Simulation summary

Within r2SCAN meta-GGA, Mn2Co4GaSi in No. 166 is found to have a μ_Mn of 2.97 μB, a μ_Ga of -0.07 μB and a μ_Si of -0.07 μB.
TaRhB2 in No. 62 was studied in r2SCAN meta-GGA, where its formation energy from the elements equals -0.6 eV atom⁻¹.